Calculated properties

compound & symmetry & theory & harmonic heat capacity at 298 K by a learned potential [J/(mol K)] \\
\hline
orthorhombic BaMo2O7 & Cmc21 & a learned potential, harmonic, at constant volume, without any electrons' part, on a structure that the potential relaxed and DFT didn't & 187 \\